* FeCoGe4 (space group Cmmm): PBEsol+DMFT electronic heat capacity coefficient γ 12.390 mJ/(mol K²)
* La8ZnAl2 (space group Immm): r²SCAN energy above hull 84 meV/atom, cohesive energy 3.82 eV/atom, states at Fermi level 1.08 per eV per atom, unenhanced Sommerfeld coefficient 28.0 mJ/(mol K²), density 5.98 g/cm³
* Sr2CaZn9 (space group R-3m): r²SCAN energy above hull 69 meV/atom, cohesive energy 1.78 eV/atom, states at Fermi level 0.43 per eV per atom, unenhanced Sommerfeld coefficient 12.0 mJ/(mol K²), density 5.66 g/cm³
* Mg14CuSn (space group P-6m2): r²SCAN energy above hull 69 meV/atom, cohesive energy 1.94 eV/atom, states at Fermi level 0.38 per eV per atom, unenhanced Sommerfeld coefficient 14.2 mJ/(mol K²), density 2.52 g/cm³, formation energy with spin-orbit coupling 0.002 eV/atom
* Sc6Pd7Al16 (space group Fm-3m): r²SCAN energy above hull 6 meV/atom, cohesive energy 4.57 eV/atom, states at Fermi level 0.49 per eV per atom, unenhanced Sommerfeld coefficient 33.3 mJ/(mol K²), density 5.03 g/cm³
* Cu2ZnAsS4 (space group I-42m): r²SCAN energy above hull 120 meV/atom, cohesive energy 3.35 eV/atom, states at Fermi level 0.38 per eV per atom, unenhanced Sommerfeld coefficient 7.12 mJ/(mol K²), density 4.26 g/cm³
* Mg2SSe (space group R-3m): GGA-PBEsol entropy at 298.15 K 116.24 J/(mol K)
* Ba2YInS5 (space group Cmc2_1): r2SCAN+rVV10 isochoric heat capacity (50 K) 69.3 J/(mol K), isochoric heat capacity (100 K) 139.5 J/(mol K), isochoric heat capacity (200 K) 194.4 J/(mol K), isochoric heat capacity (298 K) 209.7 J/(mol K), isochoric heat capacity (600 K) 220.5 J/(mol K), isochoric heat capacity (1000 K) 223.2 J/(mol K)
* SnMo2O8 (space group C2/m): r2SCAN+rVV10, harmonic ratio of the lowest phonon gap's upper edge to its lower (1 if there is no gap) by r2SCAN 1.04, zero-point energy by r2SCAN 74.3 meV per atom, vibrational entropy at 298 K by r2SCAN 222 J/(mol K)
* RePd6Au2 (space group C2/m): PBEsol+DMFT electronic heat capacity coefficient γ 18.441 mJ/(mol K²)
* MnCr2Se3S (space group Cm): r²SCAN isochoric heat capacity (50 K) 39.9 J/(mol K), isochoric heat capacity (100 K) 101.5 J/(mol K), isochoric heat capacity (200 K) 148.4 J/(mol K), isochoric heat capacity (298 K) 161.7 J/(mol K), isochoric heat capacity (600 K) 171.5 J/(mol K), isochoric heat capacity (1000 K) 173.6 J/(mol K)
* Ti2AgH2 (space group I4/mmm): PBEsol+DMFT electronic heat capacity coefficient γ 10.270 mJ/(mol K²)
* Fe4Al3 (space group I4/mmm): PBEsol+DMFT electronic heat capacity coefficient γ 189.49 mJ/(mol K²)
* amorphous Ti0.65Hf0.35O2: r2SCAN+rVV10 (remark: a learned potential made the glass) vibrational entropy at 300 K 2.16 k_B per atom, zero-point energy 72.7 meV/atom
* Ti3Sb (space group Pm-3m): r²SCAN energy above hull 43 meV/atom, cohesive energy 4.55 eV/atom, states at Fermi level 1.06 per eV per atom, unenhanced Sommerfeld coefficient 9.96 mJ/(mol K²), density 6.15 g/cm³, formation energy with spin-orbit coupling -0.399 eV/atom
* Cs2Ag2ThSe4 (space group C2/m): r2SCAN+rVV10 isochoric heat capacity (50 K) 124.2 J/(mol K), isochoric heat capacity (100 K) 186.3 J/(mol K), isochoric heat capacity (200 K) 213.3 J/(mol K), isochoric heat capacity (298 K) 219.6 J/(mol K), isochoric heat capacity (600 K) 223.2 J/(mol K), isochoric heat capacity (1000 K) 224.1 J/(mol K)
* SrNi2B2C (space group I4/mmm): r²SCAN energy above hull 82 meV/atom, cohesive energy 5.46 eV/atom, states at Fermi level 0.32 per eV per atom, unenhanced Sommerfeld coefficient 4.44 mJ/(mol K²), density 5.72 g/cm³
* TbNi4B (space group P6/mmm): r²SCAN energy above hull 0.0 meV/atom, states at Fermi level 0.37 per eV per atom, unenhanced Sommerfeld coefficient 5.22 mJ/(mol K²), density 9.22 g/cm³
* RbSmSe2 (space group R-3m): r2SCAN+rVV10 vibrational entropy (50 K) 26.4 J/(mol K), vibrational entropy (100 K) 71.6 J/(mol K), vibrational entropy (200 K) 132.8 J/(mol K), vibrational entropy (298 K) 170.8 J/(mol K), vibrational entropy (600 K) 239.6 J/(mol K), vibrational entropy (1000 K) 290.4 J/(mol K)
* Cu5AuZn4 (space group P4/mmm): r²SCAN energy above hull 25 meV/atom, cohesive energy 2.97 eV/atom, states at Fermi level 0.25 per eV per atom, unenhanced Sommerfeld coefficient 5.8 mJ/(mol K²), density 10.03 g/cm³, formation energy with spin-orbit coupling -0.098 eV/atom
* amorphous Ge0.14Sb0.37S0.49: r2SCAN+rVV10 (remark: a learned potential made the glass) vibrational entropy at 300 K 4.46 k_B per atom, zero-point energy 32.3 meV/atom
* Y2Rh4Zn2B (space group I4/mmm): r²SCAN energy above hull 37 meV/atom, cohesive energy 5.06 eV/atom, states at Fermi level 0.44 per eV per atom, unenhanced Sommerfeld coefficient 9.27 mJ/(mol K²), density 8.69 g/cm³
* Y4Cu2Ga5 (space group P2/m): r²SCAN energy above hull 172 meV/atom, cohesive energy 3.99 eV/atom, states at Fermi level 0.65 per eV per atom, unenhanced Sommerfeld coefficient 16.8 mJ/(mol K²), density 6.08 g/cm³
* TaNi2Al (space group Immm): PBEsol+DMFT electronic heat capacity coefficient γ 5.472 mJ/(mol K²); vs experimental value: TaNi2Al (Heusler, Fm-3m): Sommerfeld coefficient 10.008 mJ/(mol K²)
* MnPaSi2O8 (space group I-4m2): r2SCAN+U energy above hull 158 meV/atom, states at Fermi level 0.12 per eV per atom, unenhanced Sommerfeld coefficient 3.4 mJ/(mol K²), density 5.71 g/cm³, formation energy with spin-orbit coupling -2.989 eV/atom
* Tl2Pt2O7 pyrochlore: r²SCAN vibrational entropy (50 K) 21 J/(mol K), vibrational entropy (100 K) 65 J/(mol K), vibrational entropy (200 K) 151 J/(mol K), vibrational entropy (298 K) 226 J/(mol K), vibrational entropy (600 K) 388 J/(mol K), vibrational entropy (1000 K) 521 J/(mol K)
* ScTi4S8 (space group R-3m): r2SCAN, quasi-harmonic to first order, at constant pressure, with the electrons' part, if any heat capacity at constant pressure at 300 K by r2SCAN 299 J/(mol K)
* Ti2Mn3CoGa2 (space group Pn-3m), double counting: fixed, bands: r2scan, kelvin: 600: r2SCAN+DMFT at 600 K with a fixed double counting magnetic ions' share of the states at the poorer edge of the gap by DMFT, taken as 0 if there is no gap or a wide band sets it 0.00 %, electronic heat capacity coefficient by DMFT 64 mJ/(mol K²)
* YNbO4 (space group P2/c): PET-OMAD-S (machine-learned potential) mean linear thermal expansion coefficient at 300 K 7.394 10⁻⁶/K, mean Grüneisen parameter at 300 K 1.272, heat capacity at constant pressure at 300 K 115.80 J/(mol K), entropy at 298.15 K 111.00 J/(mol K)
* Pt5Al3 intermetallic: r²SCAN volume change on forming from the elements -6.42 %, heat of formation -740.8 kJ/mol, energy above competing phases -2.48 kJ/mol, Young's modulus 196 GPa, bulk modulus 220 GPa, shear modulus 72 GPa
* Pa3Pu2O9 (space group I-4m2): r2SCAN+U energy above hull 28 meV/atom, states at Fermi level 0.28 per eV per atom, unenhanced Sommerfeld coefficient 9.2 mJ/(mol K²), density 10.77 g/cm³, states at Fermi level with spin-orbit coupling 0.60 per eV per atom
* Fe8RhS8 (space group Fmmm): r²SCAN energy above hull 24 meV/atom, cohesive energy 4.41 eV/atom, states at Fermi level 0.27 per eV per atom, unenhanced Sommerfeld coefficient 10.9 mJ/(mol K²), density 4.77 g/cm³